## ScTiB3 in Cmcm
r²SCAN results
number of electrons in occupied 3d states per Sc atom: 1.9
occupied Sc 3d band center relative to the Fermi level: -2.79 eV
number of electrons in occupied 3d states per Ti atom: 2.8
occupied Ti 3d band center relative to the Fermi level: -1.71 eV
number of electrons in occupied 2p states per B atom: 2.6
occupied B 2p band center relative to the Fermi level: -3.55 eV

## Sr-Cu-Ga compound Sr$_{3}$Cu$_{2}$Ga$_{4}$ in C2/m, #12
r²SCAN results
number of electrons in occupied 3d states per Cu atom: 9.7
occupied Cu 3d band center relative to the Fermi level: -3.16 eV
number of electrons in occupied 4s states per Ga atom: 1.4
occupied Ga 4s band center relative to the Fermi level: -6.06 eV
number of electrons in occupied 4p states per Ga atom: 2.7
occupied Ga 4p band center relative to the Fermi level: -1.95 eV

## Na$_{2}$Ba$_{6}$Mn$_{2}$Ta$_{2}$O$_{17}$ in P$\bar{3}$m1, #164
r2SCAN+U results
number of electrons in occupied 2p states per O atom: 5.1
occupied O 2p band centre relative to the VBM: -2.27 eV

## strontium aluminum germanide (Sr$_{3}$Al$_{2}$Ge$_{2}$) in C2/m, #12
r²SCAN results
number of electrons in occupied 3p states per Al atom: 2.6
occupied Al 3p band center relative to the Fermi level: -2.18 eV
number of electrons in occupied 4s states per Ge atom: 1.6
occupied Ge 4s band center relative to the Fermi level: -8.08 eV
number of electrons in occupied 4p states per Ge atom: 3.6
occupied Ge 4p band center relative to the Fermi level: -1.82 eV